First-principles data

Within r²SCANh, rhombohedral LaLi6As3 (R3m, rhombohedral) is found to have a computed Eg of 1.8 eV.
triclinic iron(II) titanate (P1, triclinic) was studied in r²SCAN+U, where its square root of the a-axis mean-square displacement of Fe at 298 K equals 0.074 Å, its rms displacement of Fe along the b axis at 298 K equals 0.074 Å, its root mean square atomic displacement (Fe, ∥ c, 298 K) equals 0.074 Å, its square root of the a-axis mean-square displacement of Ti at 298 K equals 0.065 Å, its rms displacement of Ti along the b axis at 298 K equals 0.065 Å and its root mean square atomic displacement (Ti, ∥ c, 298 K) equals 0.067 Å.